At the DFT-r2SCAN level, Ca2Pt2Sn3 (space group C2/m) shows a color coordinate L* of 79, an a* (CIELAB colour) of 1, a colour coordinate b* of 2 and a C* of 2.
At the r2SCAN+U level, Li4CrPaO6 (space group C2) shows a mean atomic volume of 10.2 Å³ per atom.
According to DFT-r2SCAN, Ba2NiTe2F2 (space group P-4m2, No. 115) has a theoretical band-gap energy (incl. SOC) of 0.00 eV.
At the r2SCAN+rVV10 level, C10H9NO3 (space group P-1) shows a mean net atomic charge of C from Bader analysis of 0.38 e, a mean net atomic charge of H from Bader analysis of 0.13 e, a mean net atomic charge of O from Bader analysis of -1.21 e and a mean net atomic charge of N from Bader analysis of -1.29 e.